| Compound | Symmetry | Case | Functional | Remark | Result |
|---|---|---|---|---|---|
| indium gallium nitride In2GaN3 | Cmc2_1, orthorhombic | carriers: electrons | PBEsol, with the gap widened to HSE06's | - | electronic permittivity with the gap widened to HSE06's 6.5; static permittivity with the gap widened to HSE06's 11.9 |
| K2NaIrH6 | Fm-3m | - | SevenNet-l3i5 (machine-learned potential) | - | shear modulus (Hill average) 17.10 GPa; Young's modulus (Hill average) 44.04 GPa; elastic constant C11 57.36 GPa; elastic constant C12 23.20 GPa; elastic constant C44 17.11 GPa; Poisson's ratio (Hill average) 0.288 |
| Ca2ZnZrS5 | Cmc21 | - | DFT-r2SCAN | - | elastic constant (C44) 23.3 GPa; elastic constant (C55) 31.7 GPa; elastic constant (C66) 32.3 GPa |
| hafnium palladium arsenide HfPdAs | P-62m, hexagonal | (10-10) surface, 23.0-Å-thick slab | DFT-r2SCAN | - | density of states within about 0.2 eV of the Fermi level 0.578 states/eV per atom |
| barium silicide Ba2Si | Pnma, orthorhombic | (101) surface, Ba termination above BaSi, from the bulk band edges | DFT-r2SCAN | - | surface ionization energy 1.87 eV |
| chalcopyrite ZnSnP2 | I-42d | +1.6% uniaxial strain along [001] | DFT-r2SCAN | without LO-TO splitting | highest zone-center phonon 353 cm-1 |
| Al3GaPt2PbO11 | P6_3mc, hexagonal | - | DFT-r2SCAN | - | density 8.09 g/cm³; energy above competing phases 65 meV/atom; cohesive energy 5.25 eV/atom |
| vanadium tin phosphide V6SnP | Pm-3, cubic | - | DFT-r2SCAN | - | mean Bader basin volume (V) 11.7 Å³; mean Bader basin volume (Sn) 20.8 Å³; mean Bader basin volume (P) 18.2 Å³ |
| cesium sodium silver fluoride CsNaAgF6 | C2, monoclinic | - | DFT-r2SCAN | - | magnetisation 0.064 T |
| RaBF4Cl | Pmn2_1, orthorhombic | - | DFT-r2SCAN | - | formation energy -3.37 eV/atom |
| Sn2GeS4 | P2_1/m, monoclinic | - | r²SCAN+rVV10 | - | energy above hull 56 meV/atom; cohesive energy 3.75 eV/atom; density 4.22 g/cm³; formation energy with spin-orbit coupling -0.410 eV/atom |
| Mg2Ni2AuZn5 intermetallic | P4/mbm, tetragonal | - | DFT-r2SCAN | - | colour CIELAB (L*) 83; colour CIELAB (a*) 4; colour CIELAB (b*) 0.00; colour CIELAB (C*) 4 |
| thallium zinc molybdenum fluoride TlZnMoF6 | Imma, orthorhombic | - | r²SCAN+U | - | volume 16.9 Å³/atom |
| PtTa2Se2S4 | C2/m, monoclinic | - | r²SCAN+rVV10 | - | nearest neighbours (Pt–S) 2.33 Å; nearest neighbours (Ta–S) 2.48 Å; nearest neighbours (Ta–Se) 2.62 Å |
| strontium chloride SrCl4 | P-1, triclinic | - | DFT-r2SCAN | - | lowest optical phonon at the zone centre (negative if imaginary) 45.22 cm⁻¹; mean electronic relative permittivity 3.237; long-wavelength refractive index (mean over directions) 1.799 |
| actinium palladium oxide Ac2Pd2O5 | Ima2, orthorhombic | - | DFT-r2SCAN | - | density 9.11 g/cm³; cohesive energy 5.40 eV/atom |
| zirconium copper phosphide Zr4CuP | P4/mcc, tetragonal | isolated Sn solute atom | DFT-r2SCAN | it replaces Cu; with a chemical potential of -0.27 eV for the replaced atom | heat of solution from its element -1.33 eV |
| strontium aluminum nitride Sr3Al3N5 | P-1, triclinic | - | DFT-HSE06 | - | calculated least direct gap 3.55 eV; calculated band gap with spin-orbit coupling 3.35 eV |
| 2H-WS2 | P6_3/mmc, hexagonal | H substitutional on S | r²SCAN+rVV10 with HSE06 band edges | - | emission width at 300 K (hole capture at charge -1) 0.25 eV |
| manganese iron fluoride MnFeF4 | P2_1/c, monoclinic | - | r²SCAN+U | - | elastic constant (C44) 46.2 GPa; elastic constant (C55) 28.2 GPa; elastic constant (C66) 61.8 GPa; elastic constant (C15) 13.2 GPa; elastic constant (C25) -3.3 GPa; elastic constant (C35) 10.6 GPa |
| europium platinum germanide EuPtGe3 | I4mm, tetragonal | strained +2.25% in shear between [100] and [001] | DFT-r2SCAN | - | density of states within about 0.2 eV of the Fermi level 0.565 states/eV per atom; spin polarisation near the Fermi level 46.09 %; largest spin moment on one atom 6.469 μB |
| cesium magnesium iodide Cs2MgI4 | I4/mmm, tetragonal | - | DFT-HSE06 | - | volume 47.1 Å³/atom |
| beta-Zn2P2O7 | C2/m, monoclinic | C substitutional on O, 2c site (0, 0, 0.5) | r²SCAN with HSE06 band edges | - | zero phonon line (hole capture at charge -2) 3.38 eV; relaxation energy (hole capture at charge -2) 1.36 eV; mean phonon energy (hole capture at charge -2) 64 meV; classical barrier to nonradiative capture (hole capture at charge -2) 0.74 eV; emission peak if radiative (hole capture at charge -2) 2.01 eV; emission width at 300 K (hole capture at charge -2) 0.76 eV |
| amorphous Ge32As24Te44 | - | - | DFT-r2SCAN | a learned potential made the glass | static dielectric constant 21.653 |